Calculations on a substitutional Te impurity at the S site (Te_S) (4-fold site) in MgV4S8 in F-43m (1 in every 32 substituted) with DFT (PBEsol) yield a computed energy of the lowest unoccupied state relative to the highest occupied state of 0.000 eV.
With r²SCAN+rVV10, we obtain for In16P4SnAs11 in P2 a computed energy of the lowest unoccupied state relative to the highest occupied state of 0.000 eV.
With revTPSS, we obtain for Ba2LaRuO6 in R-3 a computed energy of the lowest unoccupied state relative to the highest occupied state of 0.099 eV.
With DD-RSH-CAM, we obtain for a substitutional Pb impurity at the Na site (Pb_Na) in NaVO2F2 in P2_1 (1 in every 4 substituted) (remark: doubtful) a computed energy of the lowest unoccupied state relative to the highest occupied state of 0.000 eV.
With DD-r²SCANH, we obtain for Br substituting for Se in Cu2GaAlSe4 in I-42m (1 in 16) a computed energy of the lowest unoccupied state relative to the highest occupied state of 0.000 eV.
Calculations on neutral antisite Al on the Fe sublattice (Al_Fe) in FeGaAl in I4mm (27-atom supercell) with r²SCAN+rVV10 (remark: doubtful) yield a computed energy of the lowest unoccupied state relative to the highest occupied state of 0.000 eV.
With hybrid DFT (HSE06), we obtain for Cd substituting for V in MgV2O5 in Cmcm (12.5% Cd) a computed energy of the lowest unoccupied state relative to the highest occupied state of 1.420 eV, a total spin moment ms of the cell of 5 μ_B and a maximum atom-resolved spin moment of 1.005 μ_B.
With hybrid DFT (HSE06), we obtain for a neutral Sb vacancy (V_Sb) (site 5 of 8) in In5Al3Sb8 in Pm (32-atom supercell) a computed energy of the lowest unoccupied state relative to the highest occupied state of 0.000 eV.
Calculations on LaAuSb in P6_3/mmc with hybrid DFT (HSE06) yield a computed energy of the lowest unoccupied state relative to the highest occupied state of 0.000 eV.
Calculations on a substitutional Sb impurity at the Te site (Sb_Te) (site 2 of 2) in Pb2SeTe in Imma (25% Sb substitution) with vdW-DF2 yield a computed energy of the lowest unoccupied state relative to the highest occupied state of 0.000 eV.
With vdW-DF-C09, we obtain for InGa2As3 in P31m a computed energy of the lowest unoccupied state relative to the highest occupied state of 0.000 eV.
Calculations on Si substituting for Sn (8-fold site) in Sr5Sn3 in Fmmm (1 in 12) with DFT (r2SCAN) yield a computed energy of the lowest unoccupied state relative to the highest occupied state of 0.000 eV.
With r²SCAN+rVV10, we obtain for a substitutional Ge impurity at the As site (Ge_As) (site 1 of 2) in Rb2As2SSe3 in P1 (1 in every 8 substituted) a computed energy of the lowest unoccupied state relative to the highest occupied state of 0.693 eV.
Calculations on a substitutional Nb impurity at the Zr site (Nb_Zr) (site 3 of 6) in Zr6O11 in Pmm2 (16.7% Nb substitution) with CAM-B3LYP yield a computed energy of the lowest unoccupied state relative to the highest occupied state of 3.159 eV, a total spin moment ms of the cell of 1 μ_B and a maximum atom-resolved spin moment of 0.613 μ_B.
With DFT-LDA, we obtain for a neutral In vacancy (V_In) (site 3 of 5) in In5GaP4Sb2 in P3m1 (36-atom supercell) a computed energy of the lowest unoccupied state relative to the highest occupied state of 0.000 eV.
Calculations on a substitutional Pb impurity at the Au site (Pb_Au) in K3Au3As2 in R-3m (1 in every 12 substituted) with hybrid DFT (HSE06) (remark: doubtful: the moment doesn't fit the electron count, so bands are partly filled on this k-mesh) yield a computed energy of the lowest unoccupied state relative to the highest occupied state of 0.000 eV, a total spin moment ms of the cell of 0.750 μ_B and a maximum atom-resolved spin moment of 0.133 μ_B.
With HSEsol, we obtain for a substitutional F impurity at the O site (F_O) (site 1 of 4) in pseudolyonsite (Cu3V2O8) (1 in every 16 substituted) (remark: not the ground state) a computed energy of the lowest unoccupied state relative to the highest occupied state of 1.277 eV, a total spin moment ms of the cell of 5 μ_B and a maximum atom-resolved spin moment of 0.753 μ_B.
With DD-RSH-CAM, we obtain for a substitutional Sb impurity at the Se site (Sb_Se) in GaPSe4 in P-42c (1 in every 32 substituted) a computed energy of the lowest unoccupied state relative to the highest occupied state of 1.330 eV, a total spin moment ms of the cell of 1 μ_B and a maximum atom-resolved spin moment of 0.174 μ_B.
With N12-SX, we obtain for In substituting for Al (next to 1 N) in Ga2AlNP2 in P3m1 (25% In) a computed energy of the lowest unoccupied state relative to the highest occupied state of 0.039 eV.
With SCAN+rVV10, we obtain for In6P5Sb in P3m1 a computed energy of the lowest unoccupied state relative to the highest occupied state of 0.000 eV.
With BEEF-vdW, we obtain for Sn substituting for In (site 2 of 3) in In3Ga3AlSb7 in Cm (1 in 9) a computed energy of the lowest unoccupied state relative to the highest occupied state of 0.000 eV.